DFT results

rhombohedral Si<sub>5</sub>GeP<sub>8</sub> [R-3m, No. 166] by r2SCAN -> volume of the conventional unit cell (hexagonal axes) 730.6 Å³, number of atoms in the cell 42, volume per atom 17.39 Å³
orthorhombic Ca<sub>3</sub>Co<sub>2</sub>O<sub>7</sub> [Cmc2<sub>1</sub>, No. 36] by r2SCAN -> volume of the conventional unit cell 517.4 Å³, number of formula units Z 4, volume per atom 10.78 Å³
hexagonal AgI<sub>2</sub> [P-6m2, No. 187] by PBE -> volume of the conventional unit cell (Z = 2) 221.8 Å³, volume per atom 36.96 Å³
tetragonal ScCrFe<sub>2</sub>C [P4/mmm, No. 123] by PBEsol (remark: doubtful) -> volume of the conventional unit cell 56.26 Å³, number of formula units Z 1
cubic MgHfIrAl [F-43m, No. 216] by r2SCAN -> volume of the conventional unit cell 260.6 Å³, number of atoms in the cell 16
monoclinic Mg<sub>2</sub>HfZr<sub>3</sub>N<sub>6</sub> [C2/m, No. 12] by PBEsol -> volume of the conventional unit cell 272.2 Å³, number of atoms in the cell 24
Mg2NiB6 [Pbam] by r2SCAN -> volume of the conventional unit cell (36 atoms) 319.0 Å³, volume per atom 8.860 Å³
cubic Mo<sub>7</sub>Ru [Im-3m, No. 229] by PBEsol -> volume of the conventional unit cell (Z = 2) 241.6 Å³
Mo [Im-3m] by PBEsol -> volume of the conventional unit cell 30.56 Å³, number of atoms in the cell 2
orthorhombic HfZr<sub>2</sub>TiO<sub>8</sub> [Amm2, No. 38] by SevenNet-l3i5 (machine-learned potential) -> volume of the conventional unit cell (24 atoms) 270.5 Å³
monoclinic Cu<sub>5</sub>FeAl<sub>2</sub>Cr<sub>2</sub>O<sub>10</sub> [C2/m, No. 12] by r²SCAN+U -> volume of the conventional unit cell 425.2 Å³, number of atoms in the cell 40
tetragonal Rb<sub>2</sub>BeO<sub>2</sub> [I4/mmm, No. 139] by PBEsol+D3(BJ) -> volume of the conventional unit cell 196.6 Å³, number of formula units Z 2
KTe3O6F [R-3] by r2SCAN -> volume of the conventional unit cell (hexagonal axes) 1095 Å³, number of atoms in the cell 66
monoclinic V<sub>2</sub>Re<sub>2</sub>C<sub>3</sub> [C2/m, No. 12] by r2SCAN -> volume of the conventional unit cell 142.3 Å³, number of formula units Z 2, volume per atom 10.16 Å³
monoclinic HfZr<sub>7</sub>C<sub>3</sub>N<sub>5</sub> [Cm, No. 8] by PET-OMat-S (machine-learned potential) -> volume of the conventional unit cell (Z = 2) 397.5 Å³
monoclinic SnGeBi<sub>4</sub>Se<sub>8</sub> [Cm, No. 8] by MACE-MPA-0+D3(BJ) (machine-learned potential) -> volume of the conventional unit cell 764.2 Å³, number of atoms in the cell 28
tetragonal CrMoN<sub>2</sub> [P4/mmm, No. 123] by MACE-MPA-0 (machine-learned potential) -> volume of the conventional unit cell (Z = 1) 38.22 Å³, volume per atom 9.555 Å³
Cu3PtTe2I3 [P3m1] by r²SCAN+rVV10 -> volume of the conventional unit cell 240.0 Å³, number of atoms in the cell 9, volume per atom 26.67 Å³
triclinic Pb<sub>4</sub>S<sub>3</sub>Te [P1, No. 1] by PET-OMAD-S (machine-learned potential) -> volume of the conventional unit cell (8 atoms) 220.4 Å³
Li6NClF2 [C2/m] by r2SCAN -> volume of the conventional unit cell 255.0 Å³, number of formula units Z 2
cubic BaSrInSbO<sub>6</sub> [F-43m, No. 216] by r2SCAN -> volume of the conventional unit cell (40 atoms) 555.6 Å³, volume per atom 13.89 Å³
BaSrFe2C6 [Fm-3m] by PBEsol -> volume of the conventional unit cell 470.8 Å³, number of formula units Z 4
triclinic SbOCl<sub>2</sub> [P-1, No. 2] by r²SCAN+D4 -> volume of the conventional unit cell 194.5 Å³, number of formula units Z 2
CoCuAl2 [Fm-3m] by MACE-MPA-0 (machine-learned potential) -> volume of the conventional unit cell 194.2 Å³, number of formula units Z 4